{"formula": "AuLaO2", "sg": "P-6m2, no. 187", "xc": "DFT-PBE", "unit cell volume [Å³]": 74.90, "number of atoms in the cell": 4}
{"formula": "Ni2Sb2Te5", "sg": "P-6m2, no. 187", "xc": "r2SCAN+rVV10", "unit cell volume (9 atoms) [Å³]": 247.7, "volume per atom [Å³]": 27.52}
{"formula": "orthorhombic PtSi", "xc": "DFT-r2SCAN", "unit cell volume (Z = 4) [Å³]": 120.9}
{"formula": "WP2", "sg": "Immm", "xc": "DFT-r2SCAN", "unit cell volume (Z = 4) [Å³]": 180.0, "volume per atom [Å³]": 15.00}
{"formula": "GaAlFe6", "sg": "Amm2, no. 38", "xc": "PET-OMat-S (machine-learned potential)", "unit cell volume (16 atoms) [Å³]": 194.4}
{"formula": "Ir4Cu3O12", "sg": "Im-3, no. 204", "xc": "r2SCAN+U", "unit cell volume [Å³]": 406.6, "number of atoms in the cell": 38}
{"formula": "Cd3TeS2", "sg": "C2", "xc": "DFT-HSE06", "remark": "doubtful", "unit cell volume (24 atoms) [Å³]": 603.9}
{"formula": "CdPd4KB2", "sg": "I-42m, no. 121", "xc": "DFT-PBEsol", "unit cell volume (16 atoms) [Å³]": 308.3, "volume per atom [Å³]": 19.27}
{"formula": "NbW5", "sg": "Cmmm", "xc": "DFT-r2SCAN", "unit cell volume [Å³]": 194.3, "number of atoms in the cell": 12}
{"formula": "CdHgSe2", "sg": "P4/mmm", "xc": "DFT-r2SCAN", "unit cell volume [Å³]": 93.32, "number of atoms in the cell": 4}
{"formula": "TaTiN", "sg": "Cmmm, no. 65", "xc": "MACE-MPA-0 (machine-learned potential)", "unit cell volume [Å³]": 155.9, "number of formula units Z": 4}
{"formula": "Sn2Se3", "sg": "Cmcm", "xc": "DFT-PBE", "unit cell volume [Å³]": 556.2, "number of atoms in the cell": 20, "volume per atom [Å³]": 27.81}
{"formula": "Sn4Sr2SbAs3", "sg": "Cm, no. 8", "xc": "DFT-PBEsol", "unit cell volume [Å³]": 564.2, "number of formula units Z": 2}
{"formula": "YTb5N4", "sg": "P-3m1, no. 164", "xc": "DFT-PBEsol", "unit cell volume (10 atoms) [Å³]": 181.1, "volume per atom [Å³]": 18.11}
{"formula": "Ag3AsO4", "sg": "C2/c, no. 15", "xc": "DFT-r2SCAN", "unit cell volume [Å³]": 470.7, "number of formula units Z": 4, "volume per atom [Å³]": 14.71}
{"formula": "Ti3C2Sn MAX phase", "sg": "P6_3/mmc, no. 194", "xc": "DFT-r2SCAN", "unit cell volume [Å³]": 159.6, "number of atoms in the cell": 12, "volume per atom [Å³]": 13.30}
{"formula": "AlInV2O8", "sg": "C2/m", "xc": "DFT-PBEsol", "unit cell volume (24 atoms) [Å³]": 291.4}
{"formula": "OsHCl6", "sg": "C2/m, no. 12", "xc": "r2SCAN+D3(BJ)", "unit cell volume (Z = 2) [Å³]": 366.7}
{"formula": "Au3RhSb2", "sg": "P2_1/m, no. 11", "xc": "r2SCAN+rVV10", "unit cell volume [Å³]": 1428, "number of atoms in the cell": 72, "volume per atom [Å³]": 19.83}
{"formula": "HfGeSe", "sg": "P4/nmm, no. 129", "xc": "PET-MAD-S 1.6 (machine-learned potential)", "unit cell volume (Z = 2) [Å³]": 113.3}
{"formula": "CrSb2", "sg": "I4/mcm", "xc": "DFT-HSE06", "unit cell volume [Å³]": 268.3, "number of atoms in the cell": 12}
{"formula": "CuCd(SeO3)2", "sg": "P21/c", "xc": "HSEsol", "unit cell volume [Å³]": 557.2, "number of formula units Z": 4}
{"formula": "Li3AuO2", "sg": "Ibam", "xc": "DFT-r2SCAN", "unit cell volume [Å³]": 252.5, "number of formula units Z": 4}
{"formula": "TaAg3O4", "sg": "I-43m, no. 217", "xc": "DFT-r2SCAN", "unit cell volume [Å³]": 859.5, "number of atoms in the cell": 64}
{"formula": "YZnAsO", "sg": "R-3m", "xc": "DFT-HSE06", "unit cell volume (hexagonal axes, 24 atoms) [Å³]": 419.3}
{"formula": "Ti2Y2O7", "sg": "C2/m, no. 12", "xc": "DFT-PBEsol", "unit cell volume [Å³]": 319.9, "number of atoms in the cell": 22, "volume per atom [Å³]": 14.54}
{"formula": "RuNi3Cu2", "sg": "P3m1", "xc": "PET-OMat-S (machine-learned potential)", "unit cell volume (Z = 1) [Å³]": 70.59}
{"formula": "TaTiGe2Si2", "sg": "F222, no. 22", "xc": "PET-OMat-S (machine-learned potential)", "unit cell volume (Z = 4) [Å³]": 369.5, "volume per atom [Å³]": 15.40}
{"formula": "ScHfRu2", "sg": "Immm", "xc": "vdW-DF2", "unit cell volume (Z = 2) [Å³]": 142.1}
{"formula": "Li4FeSb2", "sg": "Cm", "xc": "DFT-r2SCAN", "unit cell volume (Z = 4) [Å³]": 530.9}
{"formula": "ScMnPt2", "sg": "P4/mmm", "xc": "MS1", "unit cell volume [Å³]": 62.64, "number of atoms in the cell": 4, "volume per atom [Å³]": 15.66}
{"formula": "Mg5S4Te", "sg": "R3m", "xc": "DFT-PBEsol", "unit cell volume (hexagonal axes) [Å³]": 732.5, "number of formula units Z": 3}